DFT results

1. tetragonal La$_2$CuAu$_3$Si$_4$ (lanthanum copper gold silicide) (space group P$\bar{4}$m2, #115): DFT-r2SCAN free-carrier plasma frequency 4.22 eV, Fermi velocity v$_F$ (rms) 6.01 ×10⁵ m/s, λ × ρ$_0$ 18.7 ×10⁻¹⁶ Ω m², lowest plasma frequency ω$_p$ 2.87 eV, maximum plasma energy ħω_p 4.75 eV, best-axis ρλ 15.2 ×10⁻¹⁶ Ω m²
2. Hg3As2Br2 (space group P-1): r²SCAN+rVV10 E_above_hull 26 meV per atom, cohesive energy (E$_{coh}$) 1.90 eV per atom, ρ$_{calc}$ 7.88 g/cc, formation energy per atom including spin-orbit coupling -0.284 eV per atom
3. tetragonal Al$_2$NP (space group P$\bar{4}$m2, #115), -0.8% axial strain in the [100] direction: DFT (LDA) (remark: doubtful: the average over energy may be far from the value at the Fermi level itself, and can even change the other way) electronic density of states near the Fermi level (within about 0.2 eV) 0.137 states/eV per atom
4. orthorhombic BaVO$_3$ (barium vanadium oxide) (space group Cmmm, #65): PBEsol+DMFT long-time d-shell moment in the paramagnet (maximum over sites) 0.452 μ_B, largest instantaneous d-shell magnetic moment 1.594 μ_B, m*/m$_{band}$ 1.687